Computed values

formula, symmetry, system, functional, result
RbInF2Cl2, P4/mmm, -, mBJ, calculated band gap 5.79 eV
orthorhombic Ta₅W₆Mo, Immm, -, r²SCAN, 400–700 nm absorption cross section per volume of a sphere in water in the small-particle limit 13 μm²/μm³; 700–1350 nm absorption cross section per volume of a sphere in water in the small-particle limit 4.4 μm²/μm³
Y2PdMn3Ga4, P-4m2, -, r²SCAN, elastic modulus C13 82.59 GPa; elastic modulus C33 108.9 GPa; elastic modulus C44 40.21 GPa; largest atomic spin magnetic moment 4.038 μB; ν_VRH 0.357; longitudinal wave speed cL in a polycrystal 4.349 km s⁻¹
monoclinic Y₆ScAl₂, C2/m, -, r²SCAN, net spin moment 0.00 μB/atom
tetragonal V₈Ta, I4/mmm, "biaxial ε∥ = +0.75%, (001) plane", r²SCAN, εzz (z normal to the (001) plane) -0.774 %
tetragonal Ga₂BiP, I4̄2d, aluminum interstitial, "r²SCAN+rVV10, against HSE06's band edges", deepest defect level measured from the nearest band edge 0.17 eV
Zr2GeSiTe2, P-4m2, -, r²SCAN, ωp (E ∥ a) 4.1 eV; ωp (E ∥ c) 1.1 eV
brown phase BaNd₂CuO₅, -, -, r²SCAN, F_vib(50 K) 50 meV/atom; F_vib(100 K) 47 meV/atom; F_vib(200 K) 34 meV/atom; F_vib(298 K) 12 meV/atom; F_vib(600 K) -95 meV/atom; F_vib(1000 K) -294 meV/atom
TlPdF4, C2/c, -, r²SCAN, modulus of the Pd atomic spin moment with SO coupling 0.54 μB
cubic LuMgZn₂(331) surface, Fm3̄m, -, r²SCAN, WF 3.91 eV
tetragonal BaZn₂Sb₂, I4/mmm, "sulfur at the antimony position, 1 of 10 replaced", r²SCAN, density of states within about 0.4 eV of the Fermi energy 0.152 states/eV per atom
monoclinic Pb₂ScUS₆, P2₁/c, -, r²SCAN, E_hull 18 meV/atom; cohesive energy per atom 4.64 eV atom⁻¹; ρ 6.08 g/cm³; E_form (SOC) -1.311 eV atom⁻¹
hexagonal FeMg₆Ge₂, P6̄2m, "biaxial ε∥ = -3%, (112̄0) plane", r²SCAN, net spin moment 0.22 μB/atom
tetragonal Hf₂Au₃, P4/nmm, -, PBEsol, compression modulus 169 GPa
Zr3InS, C2/m, -, r²SCAN, ρλ product along the least favorable axis 63.2 ×10⁻¹⁶ Ω m²
C20H26Cl6N6O4Pu, P-1, -, r²SCAN+rVV10, mean atomic volume 10.8 A^3/atom
tetragonal ZrCoGa₅, P4/mmm, using the LuCoGa₅ cell parameters, r²SCAN, density of states within about 0.2 eV of the Fermi energy 0.356 states/eV per atom
Ti6BP2, P-62m, -, r²SCAN, length of lattice vector a 6.565 angstrom; unit-cell parameter c 3.367 angstrom; ρ 4.756 g/cm³; mean nearest-neighbour (NN) spacing 2.463 angstrom
wurtzite CuI, P63mc, -, r²SCAN+rVV10, F_vib(50 K) 18 meV/atom; F_vib(100 K) 10 meV/atom; F_vib(200 K) -19 meV/atom; F_vib(298 K) -61 meV/atom; F_vib(600 K) -232 meV/atom; F_vib(1000 K) -519 meV/atom
tetragonal BaMgPt₂In, I4̄m2, "cadmium at the indium position, 1 of 5 replaced", HSE12, density of states within about 0.4 eV of the Fermi energy 0.374 states/eV per atom
RuCo2Ni, Cm, at 4 GPa, optPBE-vdW, net spin moment 0.64 μB/atom
Cs2BiWO4(PO4), Ibca, -, r²SCAN with spin–orbit coupling, valence-band spin splitting Δv 0.00 meV; k-linear spin-splitting coefficient of the valence band 0.00 eV Å; energy separation of the spin-split conduction bands 0.00 meV; CB spin-splitting coefficient α 0.00 eV Å
tetragonal W₃CoNi₄, P4/mmm, -, PET-OMat-S (machine-learned potential), mean atomic volume 12.8 A^3/atom
monoclinic Ca₄PdN, C2/c, -, r²SCAN, average QTAIM charge of Ca 1.21 e; average QTAIM charge of Pd -2.72 e; average QTAIM charge of N -2.11 e